Task: estimate the r2SCAN meta-GGA result for Pd₄In₃Ga (space group R3, rhombohedral).
Answer: hyperbolic bandwidth 0.00 eV and interband ε2 averaged over 800–2500 nm 31